{"formula": "Pt7Sb", "sg": "Fm-3m", "xc": "DFT-r2SCAN", "ε2 at 0.5 eV excluding the intraband (Drude) term": 140, "ε2 at 0.75 eV excluding the intraband (Drude) term": 118, "ε2 at 1 eV excluding the intraband (Drude) term": 66, "ε2 at 1.25 eV excluding the intraband (Drude) term": 40, "ε2 at 1.5 eV excluding the intraband (Drude) term": 30, "ε2 at 2 eV excluding the intraband (Drude) term": 24}
{"formula": "Cu3V4S8", "sg": "Cm", "xc": "DFT-r2SCAN", "ε2 at 3 eV excluding the intraband (Drude) term": 7.2, "ε2 at 5 eV excluding the intraband (Drude) term": 6.4}
{"formula": "ScHfRu2", "sg": "Fm-3m", "xc": "DFT-r2SCAN", "ε2 at 3 eV excluding the intraband (Drude) term": 15, "ε2 at 5 eV excluding the intraband (Drude) term": 17}
{"formula": "Sc2PdAl", "sg": "P4/mmm", "xc": "DFT-r2SCAN", "ε2 at 3 eV excluding the intraband (Drude) term": 11, "ε2 at 5 eV excluding the intraband (Drude) term": 11}
{"formula": "La2Pd2Al", "sg": "P4/mbm", "xc": "DFT-r2SCAN", "ε2 at 3 eV excluding the intraband (Drude) term": 10, "ε2 at 5 eV excluding the intraband (Drude) term": 6.9}
{"formula": "Y5AsSe5", "sg": "C2/m", "xc": "r2SCAN+rVV10", "ε2 at 0.5 eV excluding the intraband (Drude) term": 1.7, "ε2 at 0.75 eV excluding the intraband (Drude) term": 4.9, "ε2 at 1 eV excluding the intraband (Drude) term": 8.1, "ε2 at 1.25 eV excluding the intraband (Drude) term": 3.4, "ε2 at 1.5 eV excluding the intraband (Drude) term": 1.7, "ε2 at 2 eV excluding the intraband (Drude) term": 0.70}
{"formula": "Zr4CuGa3", "sg": "Pmm2", "xc": "DFT-r2SCAN", "ε2 at 3 eV excluding the intraband (Drude) term": 11, "ε2 at 5 eV excluding the intraband (Drude) term": 7.8}
{"formula": "double hexagonal close-packed Y", "xc": "DFT-r2SCAN", "ε2 at 3 eV excluding the intraband (Drude) term": 11, "ε2 at 5 eV excluding the intraband (Drude) term": 3.4}
{"formula": "Y4PSe3", "sg": "Cmmm", "xc": "DFT-r2SCAN", "ε2 at 3 eV excluding the intraband (Drude) term": 2.8, "ε2 at 5 eV excluding the intraband (Drude) term": 7.8}
{"formula": "Ti2AgZn", "sg": "P4/mmm", "xc": "DFT-r2SCAN", "ε2 at 3 eV excluding the intraband (Drude) term": 12, "ε2 at 5 eV excluding the intraband (Drude) term": 6.5}
{"formula": "Ca3LaS4", "sg": "Cmmm", "xc": "DFT-r2SCAN", "ε2 at 3 eV excluding the intraband (Drude) term": 0.26, "ε2 at 5 eV excluding the intraband (Drude) term": 4.2}
{"formula": "ScMn3C2", "sg": "Amm2", "xc": "DFT-r2SCAN", "ε2 at 0.5 eV excluding the intraband (Drude) term": 30, "ε2 at 0.75 eV excluding the intraband (Drude) term": 24, "ε2 at 1 eV excluding the intraband (Drude) term": 21, "ε2 at 1.25 eV excluding the intraband (Drude) term": 22, "ε2 at 1.5 eV excluding the intraband (Drude) term": 22, "ε2 at 2 eV excluding the intraband (Drude) term": 19}
{"formula": "Ba6Ag5Bi", "sg": "Immm", "xc": "DFT-r2SCAN", "ε2 at 0.5 eV excluding the intraband (Drude) term": 36, "ε2 at 0.75 eV excluding the intraband (Drude) term": 20, "ε2 at 1 eV excluding the intraband (Drude) term": 13, "ε2 at 1.25 eV excluding the intraband (Drude) term": 15, "ε2 at 1.5 eV excluding the intraband (Drude) term": 13, "ε2 at 2 eV excluding the intraband (Drude) term": 9.6}
{"formula": "Ca2PtAu", "sg": "Fm-3m", "xc": "DFT-r2SCAN", "ε2 at 0.5 eV excluding the intraband (Drude) term": 2.2, "ε2 at 0.75 eV excluding the intraband (Drude) term": 1.9, "ε2 at 1 eV excluding the intraband (Drude) term": 3.6, "ε2 at 1.25 eV excluding the intraband (Drude) term": 7.3, "ε2 at 1.5 eV excluding the intraband (Drude) term": 15, "ε2 at 2 eV excluding the intraband (Drude) term": 18}
{"formula": "Ca2Ir3PtSi4", "sg": "P-4m2", "xc": "DFT-r2SCAN", "ε2 at 0.5 eV excluding the intraband (Drude) term": 51, "ε2 at 0.75 eV excluding the intraband (Drude) term": 60, "ε2 at 1 eV excluding the intraband (Drude) term": 48, "ε2 at 1.25 eV excluding the intraband (Drude) term": 40, "ε2 at 1.5 eV excluding the intraband (Drude) term": 30, "ε2 at 2 eV excluding the intraband (Drude) term": 14}
{"formula": "HfNiCuIn", "sg": "F-43m", "xc": "DFT-r2SCAN", "ε2 at 0.5 eV excluding the intraband (Drude) term": 6.8, "ε2 at 0.75 eV excluding the intraband (Drude) term": 31, "ε2 at 1 eV excluding the intraband (Drude) term": 39, "ε2 at 1.25 eV excluding the intraband (Drude) term": 30, "ε2 at 1.5 eV excluding the intraband (Drude) term": 24, "ε2 at 2 eV excluding the intraband (Drude) term": 13}
{"formula": "Ti2CdC", "sg": "P63/mmc", "xc": "DFT-r2SCAN", "ε2 at 3 eV excluding the intraband (Drude) term": 13, "ε2 at 5 eV excluding the intraband (Drude) term": 9.4}
{"formula": "Yb2Pt", "sg": "Pnma", "xc": "DFT-r2SCAN", "ε2 at 3 eV excluding the intraband (Drude) term": 6.3, "ε2 at 5 eV excluding the intraband (Drude) term": 5.3}
{"formula": "AgCu3Ni4O12", "sg": "Im-3", "xc": "r2SCAN+U", "ε2 at 3 eV excluding the intraband (Drude) term": 9.5, "ε2 at 5 eV excluding the intraband (Drude) term": 3.6}
{"formula": "Ba2Pd5Sn4", "sg": "Fmmm", "xc": "DFT-r2SCAN", "ε2 at 3 eV excluding the intraband (Drude) term": 9.2, "ε2 at 5 eV excluding the intraband (Drude) term": 6.8}
{"formula": "Zr2GaGe3", "sg": "Amm2", "xc": "DFT-r2SCAN", "ε2 at 3 eV excluding the intraband (Drude) term": 23, "ε2 at 5 eV excluding the intraband (Drude) term": 13}
{"formula": "Ca3La3Pt4", "sg": "Amm2", "xc": "DFT-r2SCAN", "ε2 at 3 eV excluding the intraband (Drude) term": 11, "ε2 at 5 eV excluding the intraband (Drude) term": 7.1}
{"formula": "Ca4RhPd3", "sg": "P4/mmm", "xc": "DFT-r2SCAN", "ε2 at 0.5 eV excluding the intraband (Drude) term": 91, "ε2 at 0.75 eV excluding the intraband (Drude) term": 43, "ε2 at 1 eV excluding the intraband (Drude) term": 37, "ε2 at 1.25 eV excluding the intraband (Drude) term": 25, "ε2 at 1.5 eV excluding the intraband (Drude) term": 16, "ε2 at 2 eV excluding the intraband (Drude) term": 8.2}
{"formula": "TiCu4ZnAl2", "sg": "I41/amd", "xc": "DFT-r2SCAN", "ε2 at 3 eV excluding the intraband (Drude) term": 16, "ε2 at 5 eV excluding the intraband (Drude) term": 9.6}
{"formula": "NbCo7", "sg": "Fm-3m", "xc": "DFT-r2SCAN", "ε2 at 0.5 eV excluding the intraband (Drude) term": 66, "ε2 at 0.75 eV excluding the intraband (Drude) term": 60, "ε2 at 1 eV excluding the intraband (Drude) term": 51, "ε2 at 1.25 eV excluding the intraband (Drude) term": 59, "ε2 at 1.5 eV excluding the intraband (Drude) term": 46, "ε2 at 2 eV excluding the intraband (Drude) term": 33}
{"formula": "La4RuAg", "sg": "F-43m", "xc": "DFT-r2SCAN", "ε2 at 3 eV excluding the intraband (Drude) term": 14, "ε2 at 5 eV excluding the intraband (Drude) term": 5.8}
{"formula": "KCuCoSe3", "sg": "P21/m", "xc": "DFT-r2SCAN", "ε2 at 3 eV excluding the intraband (Drude) term": 4.5, "ε2 at 5 eV excluding the intraband (Drude) term": 5.2}
{"formula": "Ti4Co3Ni", "sg": "R-3m", "xc": "DFT-r2SCAN", "ε2 at 0.5 eV excluding the intraband (Drude) term": 83, "ε2 at 0.75 eV excluding the intraband (Drude) term": 37, "ε2 at 1 eV excluding the intraband (Drude) term": 20, "ε2 at 1.25 eV excluding the intraband (Drude) term": 17, "ε2 at 1.5 eV excluding the intraband (Drude) term": 16, "ε2 at 2 eV excluding the intraband (Drude) term": 16}
{"formula": "Sr4As", "sg": "Pm-3m", "xc": "r2SCAN+rVV10", "ε2 at 3 eV excluding the intraband (Drude) term": 4.6, "ε2 at 5 eV excluding the intraband (Drude) term": 2.1}
{"formula": "YRuRhSi2", "sg": "I-4m2", "xc": "DFT-r2SCAN", "ε2 at 0.5 eV excluding the intraband (Drude) term": 15, "ε2 at 0.75 eV excluding the intraband (Drude) term": 27, "ε2 at 1 eV excluding the intraband (Drude) term": 23, "ε2 at 1.25 eV excluding the intraband (Drude) term": 12, "ε2 at 1.5 eV excluding the intraband (Drude) term": 15, "ε2 at 2 eV excluding the intraband (Drude) term": 18}
{"formula": "Sc8O3N5", "sg": "R-3m", "xc": "DFT-r2SCAN", "ε2 at 0.5 eV excluding the intraband (Drude) term": 3.5, "ε2 at 0.75 eV excluding the intraband (Drude) term": 1.2, "ε2 at 1 eV excluding the intraband (Drude) term": 0.75, "ε2 at 1.25 eV excluding the intraband (Drude) term": 0.92, "ε2 at 1.5 eV excluding the intraband (Drude) term": 0.94, "ε2 at 2 eV excluding the intraband (Drude) term": 0.59}
{"formula": "ScHf3N4", "sg": "Pm-3m", "xc": "DFT-r2SCAN", "ε2 at 3 eV excluding the intraband (Drude) term": 0.50, "ε2 at 5 eV excluding the intraband (Drude) term": 3.2}